[DFT (PBEsol)] CsKPH (space group P3m1): computed band gap = 0.94 eV
[DFT (r2SCAN)] VCu4Zn5 intermetallic (space group P4/mmm): computed band gap = 0.00 eV
[DFT (r2SCAN)] Y2Ni3RuSi4 (yttrium nickel ruthenium silicide) (space group P-4m2): computed band gap = 0.00 eV
[mTASK] rock-salt iron(II) oxide, on the r2SCAN+U structure: computed band gap = 0.98 eV
[hybrid DFT (HSE06)] Y2Al2C3 (yttrium aluminum carbide) (space group R-3m): computed band gap = 0.24 eV
[rVV10] In3VO7 (indium vanadium oxide) (space group R3m), +2% biaxial strain in the (0001) plane, other dimensions held: computed band gap = 2.23 eV
[hybrid DFT (HSE06)] GaBiTe2 (gallium bismuth telluride) (space group R-3m): computed band gap = 0.37 eV
[hybrid DFT (HSE06)] Cs2MnSiO4 (space group Cmc21): computed band gap = 4.03 eV